Computed values

We ran DFT-HSE06 on a neutral missing O atom (Va_{O}) (1-fold site) in SrHfV₂O₈ in P3̄m1 (36-atom cell) (remark: doubtful: a hybrid seldom loses a moment, so this one has probably kept a false state from its start) and found that its theoretical width of the largest electronic gap close to EF is 2.627 eV, its theoretical energy gap between occupied and unoccupied states is 2.086 eV, its total spin magnetic moment of the cell is 0.000 μB and its maximum local spin moment is 0.000 μB.
Experiment gives undoped GeBi2Te4 (R-3m) a band gap of 0.2 eV (0 K). When Mg substituting for Ge in GeBi2Te4 in R-3m (1 in 4) is calculated with ωB97X, the theoretical width of the largest electronic gap close to EF is 4.774 eV and the theoretical energy gap between occupied and unoccupied states is 4.774 eV.